{"formula": "La2ZnSi", "sg": "Imm2", "xc": "r²SCAN", "unit cell volume (8 atoms) [Å³]": 199.1}